Calculated properties

When a P-on-S substitution (P_S) in CdMg3S4 (space group Cmmm, orthorhombic) is calculated with the study of a defect (r2SCAN+rVV10, along one configuration coordinate), the RT width of the acceptor PL band is 0.41 eV and the Huang-Rhys factor of the defect is 15.7.